When the (010) facet of Ba₂RhPdIn₆ (Immm) (top layer 2 In, then Ba₂RhPdIn₂) is calculated with r²SCAN, the electron work function is 3.64 eV.
We ran MS-PBEl on MgRh₄Al₃ (Cmmm) (+1% biaxial strain parallel to (001)) and found that its calculated band gap is 0.00 eV.
When Ag₃Au₃Sn₁₀P₁₂ (R3m) (temperature: 300) is calculated with Boltzmann equation in r²SCAN+rVV10, the r2SCAN BTE lattice thermal conductivity at 300 K, averaged over x, y and z is 0.44 W/(m K), the lattice thermal conductivity along the least conductive direction at 300 K (BTE, r2SCAN) is 0.42 W/(m K), the ratio of largest to smallest principal lattice thermal conductivity at 300 K from the phonon Boltzmann equation at the r²SCAN level is 1.18, the mean relative phonon linewidth at 300 K (BTE, r2SCAN) is 6.32 % and the ratio of coherence conductivity κ_c to total lattice thermal conductivity κ_L at 300 K (BTE with the r2SCAN functional) is 56.99 %.
We ran r²SCAN on SrAu₁₀Bi (Pmmm) and found that its CIELAB lightness is 81, its CIE 1976 a* coordinate is 2, its color parameter b* is 10 and its chroma in the CIE L*a*b* colour space is 10.
When Al₂WO₆ (P3̄1m) is calculated with PET-MAD-S 1.6 (machine-learned potential), the bulk modulus is 256 GPa.
We ran LDA on rocksalt MgO and found that its ε_s is 9.8. In experiments on it, the static permittivity is 9.6 (298 K, dc).
When ScIn₂AlN₄ (Cmmm) (ε = -3% along [001], all other strain components zero) is calculated with r²SCAN, the average distance from each atom to its closest neighbor is 2.174 Å, the minimum first-shell distance around N is 2.116 Å and the maximum first-shell N–neighbour separation r_max is 2.367 Å.
When an O monovacancy (VO) in Ca₂B₆O₁₁ (P2₁/c) (on the 4e position, fractional coordinates 0.07, 0.2, 0.15) is calculated with HSE, the trap level E_t − E_v (+2/0) is 3.84 eV and the trap depth E_c − E_t (+2/0) is 3.68 eV.
When Pd₂CuSn (Fm3̄m) is calculated with LDA, the volume is 14.7 Å3/atom.
We ran r²SCAN+rVV10 on Ti₂Ta₂NbWCo₂ (P4̄m2) ((2,2) superlattice) and found that its volume is 15.0 Å3/atom.
We ran r²SCAN+rVV10 on Fm-3m CaF2(111) on P63mc ZnO(0001)A and found that its work of separation is 0.86 J/m², its minimum interfacial distance is 2.03 Å and its dipole potential step across the interface is 2.14 eV.
We ran GGA-PBEsol on FrCu₃S₂ (P3̄m1) (remark: without LO-TO splitting) and found that its highest phonon wavenumber at q = 0 (without LO–TO splitting) is 436 1/cm.